Calculated properties

Crystal; Space group; Method; Formation energy per atom [eV atom⁻¹]
ZrTbS2; R-3m; r2SCAN; -1.93
AgCu2Sn; P-6m2; r2SCAN; 0.21